Computed values

[r2SCAN+SOC] potassium gallium arsenide K₂Ga₂As₃ (No. 14): effective mass of electrons = 0.19 m₀
[HLE17] ordered Rb₀.₅K₀.₅MgSb (No. 99): effective mass of electrons = 0.31 m₀
[r2SCAN+rVV10] C₂₆H₃₂CaN₂O₁₄P₂ (No. 2): effective mass of electrons = 2.20 m₀
[LDA (VWN)] intermetallic LiHfRhPb (No. 216) (remark: doubtful): effective mass of electrons = 2.44 m₀
[r2SCAN+U] MgGe₂VO₆ (No. 14): effective mass of electrons = 0.46 m₀
[r2SCAN+rVV10] C₄H₁₀Cu₂I₂N₂ (No. 15): effective mass of electrons = 0.76 m₀
[r²SCAN] Cs2Hg2Br2ICl3 (Pm): effective mass of electrons = 0.51 m₀
[r²SCAN] calcium cadmium neptunium oxide CaCd₂NpO₆ (No. 146): effective mass of electrons = 7.40 m₀